Computed values

[r2SCAN with HSE06 band edges] K4SnO4 (P-1), Al on Sn's site: trap level E_t − E_v (−1/0) = 2.65 eV, trap depth E_c − E_t (−1/0) = 1.36 eV
[r2SCAN with HSE06 band edges] ordered Ga0.5Al0.5P (#160), Vac_Al defect: trap level E_t − E_v (+1/+3) = 0.67 eV, trap depth E_c − E_t (+1/+3) = 1.59 eV, trap level E_t − E_v (−3/−2) = 1.58 eV, trap depth E_c − E_t (−3/−2) = 0.68 eV
[r2SCAN+rVV10 with HSE06 band edges] CdKSb (#129), C_Sb defect: trap level E_t − E_v (−1/0) = 0.31 eV, trap depth E_c − E_t (−1/0) = 0.06 eV
[r2SCAN meta-GGA] cubic O3Sc2, Al_Sc–Al_Sc: trap level E_t − E_v (0/+1) = 0.20 eV, trap level E_t − E_v (−1/0) = 4.67 eV
[r2SCAN with HSE06 band edges] RuAsTe (P21/c), Br on Te's site (remark: further charges may be stable): trap level E_t − E_v (0/+1) = 1.55 eV, trap depth E_c − E_t (0/+1) = 0.09 eV
[r2SCAN with HSE06 band edges] TbPO4 (I41/amd), Ca on Tb's site (remark: further charges may be stable; 4f levels left out): trap level E_t − E_v (−1/0) = 1.21 eV, trap depth E_c − E_t (−1/0) = 6.67 eV
[HSE06 hybrid DFT] Ca2O8Ti3 (#12), Ca_i defect (remark: further charges may be stable): trap level E_t − E_v (+1/+2) = 3.87 eV, trap depth E_c − E_t (+1/+2) = 0.55 eV
[HSE06 hybrid DFT] CsNO2 (#152), Vac_O defect: trap level E_t − E_v (0/+1) = 1.69 eV, trap depth E_c − E_t (0/+1) = 2.61 eV
[r2SCAN with HSE06 band edges] CaTe2O5 (P21/c), Sb on Te's site, site 4e at 0.35 0.14 0.49: trap level E_t − E_v (−1/0) = 1.71 eV, trap depth E_c − E_t (−1/0) = 3.01 eV
[r2SCAN+rVV10 with HSE06 band edges] alpha-OSn (#129), Li_Sn defect: trap level E_t − E_v (−1/0) = 0.11 eV, trap depth E_c − E_t (−1/0) = 0.16 eV
[HSE06 hybrid DFT] InSbS3 (Pnma), S on In's site: trap level E_t − E_v (−1/+1) = 1.45 eV, trap depth E_c − E_t (−1/+1) = 0.70 eV
[HSE06 hybrid DFT] ordered Mg0.5Cd0.5Te (#122), Al_Mg defect: trap level E_t − E_v (0/+1) = 2.42 eV, trap depth E_c − E_t (0/+1) = 0.03 eV
[r2SCAN+rVV10 with HSE06 band edges] ordered Mg0.25Hg0.75Te (#215), Vac_Te defect (remark: further charges may be stable): trap level E_t − E_v (0/+2) = 0.39 eV, trap depth E_c − E_t (0/+2) = 0.38 eV
[r2SCAN with HSE06 band edges] ordered In0.5Al0.5N (#33), Mg_Al defect (remark: further charges may be stable): trap level E_t − E_v (−1/0) = 0.71 eV, trap depth E_c − E_t (−1/0) = 2.06 eV
[DD-RSH-CAM] C10H14Cu2I2N4Se2 (#14), Vac_I defect: trap level E_t − E_v (0/+1) = 2.99 eV, trap depth E_c − E_t (0/+1) = 1.95 eV, trap level E_t − E_v (−1/0) = 3.72 eV, trap depth E_c − E_t (−1/0) = 1.22 eV
[DD-RSH-CAM] wolframite-type MgO4W (#13), Mg_W defect: trap level E_t − E_v (−4/−2) = 4.78 eV, trap depth E_c − E_t (−4/−2) = 1.38 eV
[r2SCAN with HSE06 band edges] La2O9Se3 (#62), Zr_La defect: trap level E_t − E_v (−1/+1) = 2.84 eV, trap depth E_c − E_t (−1/+1) = 2.21 eV, trap level E_t − E_v (−3/−1) = 3.80 eV, trap depth E_c − E_t (−3/−1) = 1.25 eV
[HSE06 hybrid DFT] cubic In2O3, Ti_In–Vac_O: trap level E_t − E_v (+1/+3) = 2.50 eV, trap depth E_c − E_t (+1/+3) = 0.10 eV
[r2SCAN+rVV10 with HSE06 band edges] CsNaTe (#129), N_Te defect: trap level E_t − E_v (+1/+2) = 0.52 eV, trap depth E_c − E_t (+1/+2) = 2.37 eV, trap level E_t − E_v (0/+1) = 1.02 eV, trap depth E_c − E_t (0/+1) = 1.87 eV, trap level E_t − E_v (−1/0) = 2.40 eV, trap depth E_c − E_t (−1/0) = 0.50 eV
[r2SCAN meta-GGA] Ga40O60 glass, electrons trapped by the film itself, site-averaged (remark: the same calculation in HSE06 failed its lab check; a learned potential made the glass): trap level E_t − E_v (−2/0) = 3.34 eV
[HSE06 hybrid DFT] amorphous Al2O3, Cl on O's site, mean over sites (remark: this method failed its lab check; a learned potential made the glass; the carrier often lies away from the defect): trap level E_t − E_v (0/+1) = 5.11 eV, trap depth E_c − E_t (0/+1) = 0.36 eV, trap level E_t − E_v (−1/0) = 4.47 eV, trap depth E_c − E_t (−1/0) = 0.99 eV, trap level E_t − E_v (−1/+1) = 4.79 eV, trap depth E_c − E_t (−1/+1) = 0.67 eV
[HSE06 hybrid DFT] CaCuSe2TeY (#63), Vac_Cu defect: trap level E_t − E_v (−1/0) = 0.03 eV, trap depth E_c − E_t (−1/0) = 1.44 eV
[DD-RSH-CAM] AsAuOS (#4), Vac_O defect, 2a site at (0.08, -0.08, 0.47) (remark: further charges may be stable): trap level E_t − E_v (+1/+2) = 0.70 eV, trap depth E_c − E_t (+1/+2) = 2.86 eV, trap level E_t − E_v (0/+1) = 0.93 eV, trap depth E_c − E_t (0/+1) = 2.63 eV
[r2SCAN with HSE06 band edges] Si2ON2 (Cmc21), Mo on Si's site (remark: further charges may be stable): trap level E_t − E_v (−3/−2) = 5.79 eV, trap depth E_c − E_t (−3/−2) = 0.82 eV